Calculated properties

Mg2AgGaTe3Se (No. 8), Cm configuration, 50% heteroatomic pairs; CAM-B3LYP (remark: doubtful: it includes the strain energy of another functional's geometry); energy per atom referenced to the Cm-ordered phase with 67% unlike pairs 22.76 meV/atom